Simulation summary

According to HSE06, intermetallic Pd<sub>4</sub>CdGa in P1 has a cell volume (Z = 1) of 94.52 Å³.
At the PET-MAD-S 1.6 (machine-learned potential) level, AgAl in R-3m shows a cell volume (hexagonal axes) of 98.97 Å³ and a number of atoms in the cell of 6.
At the PBEsol level, Na<sub>2</sub>PdAgF<sub>6</sub> (sodium palladium silver fluoride) in Fm-3m shows a cell volume of 614.4 Å³ and a number of atoms in the cell of 40.
According to PBEsol, NbAs in I41md has a cell volume of 137.3 Å³ and a number of atoms in the cell of 8.